DFT results

Crystal	Space group	System	measured	Method	Remark	Result
Sb<sub>2</sub>O<sub>3</sub> (antimony(III) oxide)	R-3c	-	Sb2O3 (orthorhombic, Pccn): optical gap = 3.3 eV	HSE06	-	calculated lowest direct band-gap energy E<sub>dir</sub> 3.340 eV; median optical transition energy 6.920 eV
AgPH<sub>2</sub>Se<sub>2</sub>	C2/m	-	-	r2SCAN+rVV10	-	VBM-referenced center of mass of the occupied Se 4p partial DOS -2.75 eV
SrAg<sub>3</sub>Au	I4mm	-	-	r²SCAN	metallic, and in good metals electrons carry most of the heat	Pugh's ductility index (B/G) 4.30; v<sub>l</sub> 3.08 km/s; transverse sound velocity 1.30 km/s; mean sound velocity v<sub>m</sub> 1.47 km/s; Debye temperature (Θ<sub>D</sub>) 154 K; minimum lattice thermal conductivity 0.39 W/mK
ordered MnTe<sub>0.75</sub>Se<sub>0.25</sub>	P-6m2	-	-	r²SCAN	-	energy separation to the next valence band of the same spin 0.00 eV
Sc<sub>2</sub>Pd<sub>5</sub>Al	Pbam	-	-	r²SCAN	-	wavelength of the dip in reflectivity 690 nm; reflectance at the dip 51 %
orthorhombic Zr<sub>3</sub>AlN (010)/orthorhombic TlI (010)	-	-	-	r2SCAN+rVV10	this method failed a lab check: work of separation	W<sub>sep</sub> 1.56 J/m2
VO(H<sub>2</sub>PO<sub>2</sub>)<sub>2</sub>·H<sub>2</sub>O	C2/c	-	-	r2SCAN+U+rVV10	-	occupation n_3d per V atom 3.0; VBM-referenced center of mass of the occupied V 3d partial DOS -3.04 eV; occupation n_1s per H atom 0.8; VBM-referenced center of mass of the occupied H 1s partial DOS -6.10 eV; occupation n_3p per P atom 1.9; VBM-referenced center of mass of the occupied P 3p partial DOS -6.60 eV
Pd<sub>2</sub>AuZn<sub>3</sub>	P4/mmm	-	-	r²SCAN	-	reflectivity at 450 nm 48 %; reflectivity at 550 nm 64 %; reflectivity at 633 nm 80 %; reflectivity at 650 nm 82 %
Ca2Ga3Si	Pmm2	-	-	r²SCAN	-	unscreened plasma frequency 3.54 eV; rms electron group velocity at E<sub>F</sub> 6.57 ×10⁵ m/s; electrical resistivity times electron MFP 26.6 ×10⁻¹⁶ Ω m²; smallest principal plasma frequency 3.31 eV; maximum plasma frequency 3.82 eV; ρλ product along the best axis 23.0 ×10⁻¹⁶ Ω m²
D022 VNi<sub>3</sub>	I4/mmm	shear strain of +3.38% between the [100] and [001] directions	-	HSE06	-	lowest optical phonon frequency at Γ (imaginary shown as negative) 194.9 cm⁻¹
CaCu<sub>2</sub>Ga<sub>5</sub>	Immm	-	-	r²SCAN	metallic, and in good metals electrons carry most of the heat	Pugh's ductility index (B/G) 1.84; v<sub>l</sub> 4.62 km/s; transverse sound velocity 2.59 km/s; mean sound velocity v<sub>m</sub> 2.89 km/s; Debye temperature (Θ<sub>D</sub>) 334 K; minimum lattice thermal conductivity 0.82 W/mK
AuAl2 on ZnTe(110)	-	-	-	r²SCAN	-	interface energy per unit area 0.83 J/m2
SrCu<sub>2</sub>S<sub>2</sub>	Pnma	300 K	-	r²SCAN	-	lattice thermal conductivity along the a axis 1.1 W/mK; κ<sub>lat</sub> (b axis) 1.5 W/mK; lattice thermal conductivity along the c axis 1.1 W/mK
MgHfF<sub>6</sub>	Fm-3m	-	-	PBEsol	-	Hill-averaged Poisson ratio 0.291; longitudinal wave velocity of the polycrystalline aggregate 5.576 km/s; polycrystalline shear wave velocity 3.029 km/s; Debye temperature from elastic constants 401.3 K
Mn<sub>2</sub>TaN<sub>3</sub>	Cmc2<sub>1</sub>	-	-	r²SCAN	-	bulk modulus 131 GPa
BiRuSe	P21/c	at 300 K	-	r²SCAN	-	phonon frequency below which 50% of the heat is carried for a grain size of 100 nm 65 cm⁻¹; phonon frequency below which 90% of the heat is carried for a grain size of 100 nm 145 cm⁻¹
Ba2BeSb2	Ibam	-	-	r2SCAN+rVV10	-	size of the Be NMR quadrupolar coupling C<sub>Q</sub> 0.058 MHz; maximum beryllium nuclear quadrupole resonance (NQR) frequency 0.029 MHz; EFG tensor eigenvalue V<sub>zz</sub> for Sb -11.0 ×10²¹ V/m²; electric field gradient asymmetry η at the antimony nucleus 0.18; size of the Sb NMR quadrupolar coupling C<sub>Q</sub> 144 MHz; maximum antimony nuclear quadrupole resonance (NQR) frequency 43.0 MHz
YMg2ZrAu4	P4/mmm	-	-	r²SCAN	-	lightness (L*) 73; CIELAB a* 7; colour coordinate b* 5; CIELAB chroma C* 9
SrRhSi<sub>2</sub>	R-3m	-	-	r²SCAN	-	lightness (L*) 68; CIELAB a* 1; colour coordinate b* 3; CIELAB chroma C* 4
tetragonal CsPb2Br5	I4/mcm	-	-	HSEsol	-	formation energy per atom -1.26 eV per atom
CaRhPd<sub>2</sub>Ga<sub>4</sub>	R-3m	-	-	r²SCAN	-	mean Bader charge on calcium atoms 1.40 e; mean Bader charge on rhodium atoms -0.70 e; mean Bader charge on palladium atoms -0.78 e; mean Bader charge on gallium atoms 0.22 e
a-SiMgON (34.2 at.% Si, 9.6 at.% Mg, 12.4 at.% O and 43.8 at.% N)	-	-	-	r2SCAN+rVV10	a learned potential made the glass; this method failed its lab check; its conductivities tend to be low	κ<sub>AF</sub>(300 K) 1.29 W/mK; thermal diffusivity at 300 K 0.598 mm²/s
Cu2CdSiS4	Pmn21	+1.5% uniaxial strain along [010]	unstrained Cu2CdSiS4 (orthorhombic, Pmn21): band gap = 2.45 eV	LDA	-	calculated lowest direct band-gap energy E<sub>dir</sub> 0.967 eV
BaIrGe<sub>2</sub>	Cmcm	-	-	r²SCAN	-	DOS(E<sub>F</sub>) 0.51 per eV per atom
Ta<sub>2</sub>NiTe<sub>6</sub>	C2/m	-	-	r2SCAN+rVV10	-	bulk modulus 32 GPa
C-type yttria	-	N-N pair (NO–NO)	-	HSE06	-	E<sub>bind</sub> for Fermi level in the middle of the gap (positive if bound) 1.15 eV; E<sub>bind</sub> for Fermi level at the conduction band minimum (positive if bound) -0.29 eV; E<sub>bind</sub> for neutral pair from neutral constituents (positive if bound) 1.02 eV
CdGa4As4S	R3m	-	-	r²SCAN	-	cell volume per atom 23.2 A^3/atom
Ca(OH)Cl	P63mc	O on Cl's site	-	r2SCAN with HSE06 band edges	-	zero-phonon line (ZPL) for electron capture at q = 0 4.55 eV; lattice relaxation energy for electron capture by the 0 charge state 1.72 eV; luminescence band maximum for radiative capture of an electron by the defect with charge 0 2.83 eV
Li2CO3	P63/mcm	-	-	r²SCAN	-	EFG tensor eigenvalue V<sub>zz</sub> for O -12.7 ×10²¹ V/m²; electric field gradient asymmetry η at the oxygen nucleus 0.99; size of the O NMR quadrupolar coupling C<sub>Q</sub> 7.84 MHz; maximum oxygen nuclear quadrupole resonance (NQR) frequency 2.08 MHz
La2Ni3PdAs4	C222	-	-	HISS+SOC	-	calculated energy band gap 0.00 eV
TlSbBr<sub>4</sub>	C2/c	-	-	r2SCAN+rVV10 shifted to the HSE06 gap	-	b-axis refractive index at 589 nm 2.24; refractive index at 589 nm at 13° to the c axis 2.36; refractive index at 589 nm in a direction 14° from the a axis 2.53
Cu<sub>2</sub>HgSiS<sub>4</sub>	Pmn2<sub>1</sub>	S monovacancy (VS), Wyck. 2a, frac. coords. 0 0.36 0.09, most defect-favoring growth limit	-	r2SCAN with HSE06 band edges	-	defect formation energy ΔH<sub>D</sub>,q (q = 0, E<sub>F</sub> = E<sub>V</sub>) 1.33 eV; defect formation energy ΔH<sub>D</sub>,q (q = -1, E<sub>F</sub> = E<sub>V</sub>) 2.85 eV; defect formation energy ΔH<sub>D</sub>,q (q = -2, E<sub>F</sub> = E<sub>V</sub>) 4.69 eV